First-principles data

At the DFT (r2SCAN) level, Mn3AuN (P-4m2, tetragonal) (remark: doubtful: two programs disagree under PBEsol) shows a k at 589 nm of 2.549.